Formula & Method & Remark & VBM of SmSF relative to ZnO [eV] & CBM of SmSF relative to ZnO [eV] \\
\hline
tetragonal SmSF(001)/hexagonal ZnO(11$\bar{2}$0) stack & r²SCAN+rVV10 with HSE06 band edges & 4f levels left out & 0.801 & 0.317 \\